orthorhombic scandium hafnium palladium germanide Sc2HfPd3Ge3 (Amm2), neutral Ge vacancy (V_Ge) (next to 2 Hf, 3 Pd and 4 Sc), 36-atom cell by r²SCAN => average outward movement of the atoms coordinating the defect site -0.029 Å, maximum host-atom displacement 0.135 Å
orthorhombic intermetallic RuCoAl2 (Pmm2), neutral Ru antisite on the Co site (Ru_Co) (next to 8 Al, 4 Co and 2 Ru), 24-atom cell by r²SCAN => average outward movement of the atoms coordinating the defect site 0.019 Å, maximum host-atom displacement 0.033 Å